compound & space group & system & method & result \\
\hline
Zn2SiO4 & I-42d & Co on Zn's site, in the growth that favours it most & r2SCAN with HSE06 band edges & formation energy in the +2 charge state with the Fermi level at the valence band maximum -2.05 eV; formation energy in the +1 charge state with the Fermi level at the valence band maximum -1.65 eV; formation energy in the 0 charge state with the Fermi level at the valence band maximum 0.16 eV; formation energy in the -1 charge state with the Fermi level at the valence band maximum 5.79 eV \\
Rb5PaSe5 & C2/m, no. 12 & - & r2SCAN shifted to the HSE06 gap + spin-orbit coupling & calculated E_onset − E_g 0.00 eV; energy at which direct absorption first reaches 10 per micrometre 3.05 eV; linear absorption coefficient (direct transitions, 589 nm) 0.00 per μm; ideal solar conversion efficiency of a 0.5 micron thick PV cell without phonon-assisted absorption 15.1 % \\